Task: estimate the r2SCAN result for Ag$_5$AuSn (C2/c).
Answer: unit cell volume 525.0 Å³ and number of atoms in the cell 28

Task: estimate the PET-OMat-S (machine-learned potential) result for Ga$_5$P$_3$Sb$_2$ (R3m).
Answer: unit cell volume (hexagonal axes) 729.9 Å³, number of formula units Z 3 and volume per atom 24.33 Å³

Q: What does r2SCAN give for Ta$_2$NbTe$_4$ (Pm)?
A: The unit cell volume (Z = 2) is 367.9 Å³.

Q: What does r2SCAN give for rhombohedral CrAuS2 (R-3m, rhombohedral)?
A: The unit cell volume (hexagonal axes, 12 atoms) is 231.4 Å³.

Task: estimate the r2SCAN result for Bi$_3$SbAsSe$_2$ (P$\bar{1}$).
Answer: unit cell volume (Z = 2) 433.2 Å³

Task: estimate the r2SCAN result for Ba$_2$Sr$_2$Ag$_4$SbAs$_3$ (Cm).
Answer: unit cell volume 654.9 Å³ and number of atoms in the cell 24

Q: What does r2SCAN give for Pd6Ni (C2/m)?
A: The unit cell volume (14 atoms) is 203.0 Å³ and the volume per atom is 14.50 Å³.

Q: What does PBE give for CdHgS$_2$ (Pmn2$_1$)?
A: The unit cell volume is 211.7 Å³, the number of formula units Z is 2 and the volume per atom is 26.46 Å³.

Q: What does r2SCAN+rVV10 give for Sr4GaSb4 (P42/nmc)?
A: The unit cell volume (Z = 2) is 619.6 Å³ and the volume per atom is 34.42 Å³.

Task: estimate the PBEsol result for Ba$_2$PtSe (P4/mmm).
Answer: unit cell volume (Z = 1) 133.7 Å³

Task: estimate the PBE result for YAlO$_3$ (R32).
Answer: unit cell volume (hexagonal axes) 349.3 Å³, number of atoms in the cell 30 and volume per atom 11.64 Å³

Q: What does r2SCAN+D3(BJ) give for NbW3S4Se4 (P-6m2)?
A: The unit cell volume (12 atoms) is 233.7 Å³.

Task: estimate the r2SCAN result for NiGe$_3$ (Pnma).
Answer: unit cell volume 272.2 Å³, number of formula units Z 4 and volume per atom 17.01 Å³

Q: What does rVV10 give for P$_4$Te$_3$ (R$\bar{3}$m)?
A: The unit cell volume (hexagonal axes, 21 atoms) is 508.3 Å³.

Task: estimate the HSE12 result for L12 FePd$_3$ (Pm$\bar{3}$m).
Answer: unit cell volume 57.91 Å³, number of atoms in the cell 4 and volume per atom 14.48 Å³

Q: What does HSE06 give for V$_2$NiSi (P4/mmm)?
A: The unit cell volume is 47.74 Å³ and the number of atoms in the cell is 4.

Q: What does PBE give for ordered PbSe$_{0.25}$S$_{0.75}$ (Pm$\bar{3}$m)?
A: The unit cell volume (8 atoms) is 223.5 Å³ and the volume per atom is 27.94 Å³.

Q: What does HISS give for Pt$_3$Ni$_2$Au (P4/mmm) (remark: doubtful)?
A: The unit cell volume is 87.01 Å³, the number of atoms in the cell is 6 and the volume per atom is 14.50 Å³.

Task: estimate the r2SCAN+D3 result for BiTeI (P3m1).
Answer: unit cell volume (3 atoms) 115.8 Å³

Q: What does r2SCAN give for NiFeBO$_4$ (Pnma)?
A: The unit cell volume (Z = 4) is 250.0 Å³.

Task: estimate the MACE-MPA-0 (machine-learned potential) result for Ta$_3$VMn$_4$Co$_8$ (Pm$\bar{3}$m).
Answer: unit cell volume (Z = 1) 207.4 Å³

Task: estimate the r2SCAN result for CsNbN2 (Fd-3m).
Answer: unit cell volume 703.4 Å³ and number of atoms in the cell 32

Task: estimate the WC result for L12 PdAu3 (Pm-3m).
Answer: unit cell volume (Z = 1) 66.76 Å³

Q: What does SevenNet-l3i5 (machine-learned potential) give for ZrSi$_4$C$_5$ (R3m)?
A: The unit cell volume (hexagonal axes, Z = 3) is 350.1 Å³.